DFT results

Q: What does r²SCAN give for LaSi3N5 (space group P212121) (at 600 K)?
A: The phonon frequency at which cumulative κ_lat reaches 50% of the total is 64 cm⁻¹ and the phonon frequency at which cumulative κ_lat reaches 90% of the total is 402 cm⁻¹.

Q: What does r²SCAN give for Ac4O2S3F2 (space group No. 164) (600 K)?
A: The phonon frequency at which cumulative κ_lat reaches 50% of the total is 53 cm⁻¹ and the phonon frequency at which cumulative κ_lat reaches 90% of the total is 113 cm⁻¹.

Task: estimate the r²SCAN result for ThTi2O6 (space group C2/c) (at 300 K).
Answer: phonon frequency at which cumulative κ_lat reaches 50% of the total 57 cm⁻¹ and phonon frequency at which cumulative κ_lat reaches 90% of the total 231 cm⁻¹

Q: What does r2SCAN+rVV10 give for SrCaMgAsP (space group Cmc21) (at 300 K)?
A: The phonon frequency at which cumulative κ_lat reaches 50% of the total is 49 cm⁻¹ and the phonon frequency at which cumulative κ_lat reaches 90% of the total is 145 cm⁻¹.

Q: What does r²SCAN give for the sodium rhenium oxide Na2ReO3 (space group No. 193) (300 K)?
A: The phonon frequency at which cumulative κ_lat reaches 50% of the total is 45 cm⁻¹ and the phonon frequency at which cumulative κ_lat reaches 90% of the total is 295 cm⁻¹.

Task: estimate the r²SCAN result for the magnesium zinc sulfide MgZnS2 (space group No. 31) (300 K).
Answer: phonon frequency at which cumulative κ_lat reaches 50% of the total 53 cm⁻¹ and phonon frequency at which cumulative κ_lat reaches 90% of the total 133 cm⁻¹

Task: estimate the r²SCAN result for the iron rhodium selenide FeRh2Se4 (space group No. 12) (300 K).
Answer: phonon frequency at which cumulative κ_lat reaches 50% of the total 58 cm⁻¹ and phonon frequency at which cumulative κ_lat reaches 90% of the total 127 cm⁻¹

Task: estimate the r²SCAN result for the zirconium platinum aluminum antimonide Zr2Pt2AlSb (space group No. 122) (300 K).
Answer: phonon frequency at which cumulative κ_lat reaches 50% of the total 51 cm⁻¹ and phonon frequency at which cumulative κ_lat reaches 90% of the total 106 cm⁻¹

Q: What does r2SCAN+rVV10 give for the silver bismuth oxide AgBiO2 (space group No. 11) (300 K)?
A: The phonon frequency at which cumulative κ_lat reaches 50% of the total is 36 cm⁻¹ and the phonon frequency at which cumulative κ_lat reaches 90% of the total is 213 cm⁻¹.

Task: estimate the r²SCAN result for BaSnTeO6 (space group No. 163) (600 K).
Answer: phonon frequency at which cumulative κ_lat reaches 50% of the total 63 cm⁻¹ and phonon frequency at which cumulative κ_lat reaches 90% of the total 237 cm⁻¹

Task: estimate the r²SCAN result for AgAsO2 (space group No. 5) (300 K).
Answer: phonon frequency at which cumulative κ_lat reaches 50% of the total 31 cm⁻¹ and phonon frequency at which cumulative κ_lat reaches 90% of the total 463 cm⁻¹

Q: What does r2SCAN+rVV10 give for CrPSe3S (space group C2/m) (at 300 K)?
A: The phonon frequency at which cumulative κ_lat reaches 50% of the total is 37 cm⁻¹ and the phonon frequency at which cumulative κ_lat reaches 90% of the total is 116 cm⁻¹.

Task: estimate the r²SCAN result for Lu7YO12 (space group I212121) (at 300 K).
Answer: phonon frequency at which cumulative κ_lat reaches 50% of the total 48 cm⁻¹ and phonon frequency at which cumulative κ_lat reaches 90% of the total 96 cm⁻¹

Task: estimate the r²SCAN result for Zn2GaO2N (space group No. 36) (300 K).
Answer: phonon frequency at which cumulative κ_lat reaches 50% of the total 65 cm⁻¹ and phonon frequency at which cumulative κ_lat reaches 90% of the total 145 cm⁻¹

Task: estimate the r2SCAN+U result for the gallium chromium oxide GaCrO3 (space group No. 15) (600 K).
Answer: phonon frequency at which cumulative κ_lat reaches 50% of the total 75 cm⁻¹ and phonon frequency at which cumulative κ_lat reaches 90% of the total 203 cm⁻¹

Q: What does r2SCAN+rVV10 give for MnAsSe4 (space group No. 12) (600 K)?
A: The phonon frequency at which cumulative κ_lat reaches 50% of the total is 55 cm⁻¹ and the phonon frequency at which cumulative κ_lat reaches 90% of the total is 113 cm⁻¹.

Q: What does r²SCAN give for La3AsO3 (space group No. 12) (300 K)?
A: The phonon frequency at which cumulative κ_lat reaches 50% of the total is 55 cm⁻¹ and the phonon frequency at which cumulative κ_lat reaches 90% of the total is 142 cm⁻¹.

Q: What does r²SCAN give for the samarium gallium oxide Sm3GaO6 (space group No. 36) (600 K)?
A: The phonon frequency at which cumulative κ_lat reaches 50% of the total is 52 cm⁻¹ and the phonon frequency at which cumulative κ_lat reaches 90% of the total is 146 cm⁻¹.

Q: What does r2SCAN+rVV10 give for Sn3Se2S2 (space group No. 12) (300 K)?
A: The phonon frequency at which cumulative κ_lat reaches 50% of the total is 34 cm⁻¹ and the phonon frequency at which cumulative κ_lat reaches 90% of the total is 117 cm⁻¹.

Q: What does r2SCAN+rVV10 give for CuZn(OH)3Cl (space group No. 11) (300 K)?
A: The phonon frequency at which cumulative κ_lat reaches 50% of the total is 48 cm⁻¹ and the phonon frequency at which cumulative κ_lat reaches 90% of the total is 152 cm⁻¹.

Task: estimate the r²SCAN result for KNaGeO3 (space group No. 33) (300 K).
Answer: phonon frequency at which cumulative κ_lat reaches 50% of the total 52 cm⁻¹ and phonon frequency at which cumulative κ_lat reaches 90% of the total 317 cm⁻¹

Task: estimate the r²SCAN result for the cadmium beryllium oxide CdBeO2 (space group No. 33) (600 K).
Answer: phonon frequency at which cumulative κ_lat reaches 50% of the total 63 cm⁻¹ and phonon frequency at which cumulative κ_lat reaches 90% of the total 392 cm⁻¹

Task: estimate the r²SCAN result for weberite strontium pyroantimonate (600 K).
Answer: phonon frequency at which cumulative κ_lat reaches 50% of the total 61 cm⁻¹ and phonon frequency at which cumulative κ_lat reaches 90% of the total 332 cm⁻¹

Q: What does r²SCAN give for the lithium calcium antimonide LiCaSb (space group No. 62) (300 K)?
A: The phonon frequency at which cumulative κ_lat reaches 50% of the total is 52 cm⁻¹ and the phonon frequency at which cumulative κ_lat reaches 90% of the total is 102 cm⁻¹.

Q: What does r2SCAN+rVV10 give for niobium(IV) chloride (space group No. 12) (300 K)?
A: The phonon frequency at which cumulative κ_lat reaches 50% of the total is 52 cm⁻¹ and the phonon frequency at which cumulative κ_lat reaches 90% of the total is 167 cm⁻¹.

Q: What does r²SCAN give for the tantalum cobalt aluminum antimonide Ta2Co2AlSb (space group No. 122) (300 K)?
A: The phonon frequency at which cumulative κ_lat reaches 50% of the total is 69 cm⁻¹ and the phonon frequency at which cumulative κ_lat reaches 90% of the total is 136 cm⁻¹.

Task: estimate the r²SCAN result for the calcium platinum rhodium oxide Ca2PtRhO6 (space group No. 12) (600 K).
Answer: phonon frequency at which cumulative κ_lat reaches 50% of the total 104 cm⁻¹ and phonon frequency at which cumulative κ_lat reaches 90% of the total 279 cm⁻¹

Q: What does r²SCAN give for the barium indium oxide Ba4In6O13 (space group No. 45) (300 K)?
A: The phonon frequency at which cumulative κ_lat reaches 50% of the total is 32 cm⁻¹ and the phonon frequency at which cumulative κ_lat reaches 90% of the total is 304 cm⁻¹.

Q: What does r²SCAN give for Cs2Ni3S4 (space group Fmmm) (at 300 K)?
A: The phonon frequency at which cumulative κ_lat reaches 50% of the total is 70 cm⁻¹ and the phonon frequency at which cumulative κ_lat reaches 90% of the total is 175 cm⁻¹.

Q: What does r2SCAN+U give for La2CoMnO6 (space group R-3) (at 600 K)?
A: The phonon frequency at which cumulative κ_lat reaches 50% of the total is 109 cm⁻¹ and the phonon frequency at which cumulative κ_lat reaches 90% of the total is 478 cm⁻¹.

Q: What does r2SCAN+U give for the nickel iridium fluoride NiIr2F9 (space group No. 150) (300 K)?
A: The phonon frequency at which cumulative κ_lat reaches 50% of the total is 43 cm⁻¹ and the phonon frequency at which cumulative κ_lat reaches 90% of the total is 107 cm⁻¹.

Task: estimate the r²SCAN result for Y2Se2S (space group No. 63) (300 K).
Answer: phonon frequency at which cumulative κ_lat reaches 50% of the total 73 cm⁻¹ and phonon frequency at which cumulative κ_lat reaches 90% of the total 199 cm⁻¹